Computed values

With r2SCAN meta-GGA, we obtain for In2Co3B2 [Cmmm] a cell volume V (14 atoms) of 166.4 Å³ and a volume per atom of 11.88 Å³.